Calculated properties

Calculations on Fe8Os8Al28Si3 (No. 3) with r2SCAN yield a net magnetic moment of 0.00 μB per formula unit. With PBE, we obtain for Ag2NiCl4 (No. 65) a magnetic moment of 0.00 μB/formula unit.